Simulation summary

According to r2SCAN meta-GGA, O3SeY3 (R-3) has an electron population outside the atomic regions per formula unit of 0.27.

According to r2SCAN meta-GGA, GeNiPd (P4/nmm) has a resistivity ρ at 300 K of 12.0 μΩ cm.

At the GAM level, NaMgAt3 (P63/mmc) (at 3 GPa) shows a lowest ω_opt(Γ) (< 0 if imaginary) of -78.06 1/cm.

According to r²SCAN+D4, kermesite (OS2Sb2) (P-1) has a density ρ of 4.78 g/cm^3 and an E_compound − E_competing phases of -6 meV/atom. Experiment gives it a density of 4.68 g/cm³ (kermesite, specific gravity).